At the r2SCAN level, the (001) facet of MnP-type nickel germanide (without spin polarization) shows a surface formation energy of 1.46 J/m².

According to r2SCAN, YZr7 (Fm-3m) has a plasma frequency of 5.57 eV, an RMS Fermi velocity of 4.40 ×10⁵ m/s and a figure of merit ρ_0λ of 7.35 ×10⁻¹⁶ Ω m².

When Tl3AsS4 (Pnma) is measured, the band gap is 1.8 eV. According to HSE06, Tl3AsS4 (Pnma) (at the r2SCAN+rVV10 geometry) has a calculated E_g (direct) of 2.22 eV.

At the r2SCAN level, Sr2CaTeO6 (Fm-3m) shows an electron band mass of 0.44 m₀.

According to r2SCAN, Nd3AgSiS7 (P63) (at 300 K) has a force from third-order IFCs as % of that from second-order IFCs at classical thermal displacements of 17, a four-phonon scattering as a percentage of all scattering of heat-carrying phonons of 7 and a percentage of lattice thermal conductivity from wave-like tunnelling of 9.

At the r2SCAN+rVV10 level, tetragonal CdZnTe2(100) [zincblende (110)] on a cubic BN(110) substrate shows an ideal work of separation (W_sep) of 0.28 J/m², a smallest cross-interface atomic separation of 3.17 Å and an interface dipole potential of -0.20 eV.

According to r2SCAN+rVV10, K2MnU2Se6 (C2/m) has a J_s of 0.32 T and a spin polarization at the Fermi level of 100 %.

At the r2SCAN level, PtInBi (F-43m) shows an optical reflectivity R at 450 nm of 55 %, an optical reflectivity R at 550 nm of 59 %, an optical reflectivity R at 633 nm of 57 % and an optical reflectivity R at 650 nm of 57 %.